Computed values

1. cubic ZrAgZn4 [F-43m, cubic]: DFT-PBEsol lowest optical-branch frequency at the BZ center (negative for an imaginary mode) 77.52 cm-1
2. rhombohedral BiGaTe2 [R-3m, rhombohedral]: r²SCAN+rVV10 CBM effective mass 0.18 m_e
3. orthorhombic Sc6RhPd5 [Cmmm, orthorhombic]: DFT-r2SCAN interband ε2 at 0.5 eV 23, interband ε2 at 0.75 eV 18, interband ε2 at 1 eV 16, interband ε2 at 1.25 eV 8.2, interband ε2 at 1.5 eV 6.0, interband ε2 at 2 eV 5.9
4. melt-quenched amorphous 51.7SiO2-14.9Y2O3-23MgO-10.3TiO2 (mol%): DFT-r2SCAN (remark: a learned potential made the glass) computed band gap Eg including band-tail states 3.467 eV